Calculated properties

a thermal average over PBEsol's bands (fitted to HSE06's) predicts that Cu2GaAlO4 (space group P-3m1) has a hole transport effective mass m*_σ from HSE06 bands of 2.365 m_e.

a thermal average over PBEsol's bands (fitted to HSE06's) predicts that K₂Ge₂O₃ (space group R3̄m) (carriers: both) has a hole transport effective mass m*_σ from HSE06 bands of 0.299 m_e.

a thermal average over PBEsol's bands (fitted to HSE06's, with spin-orbit coupling) predicts that Y₂TeSe₂ (space group Immm) has a hole transport effective mass m*_σ from HSE06 bands of 0.408 m_e.